Simulation summary

Li1 P1 Se2 (space group Cc) was studied in WC, where its conventional cell volume (Z = 4) equals 327.2 Å³ and its volume per atom equals 20.45 Å³.

B1 Cl2 O3 Rb1 Zn2 (space group R32) was studied in PBEsol, where its volume of the conventional unit cell (hexagonal axes, 27 atoms) equals 577.3 Å³ and its volume per atom equals 21.38 Å³.

Al2Ge4O9 (space group R3) was studied in HSE06, where its volume of the conventional unit cell (hexagonal axes, Z = 3) equals 589.9 Å³.

Within HSE06, As4 Ga2 Si1 Zn1 (space group I-42m) is found to have a volume of the conventional unit cell of 356.9 Å³, a number of atoms in the cell of 16 and a volume per atom of 22.30 Å³.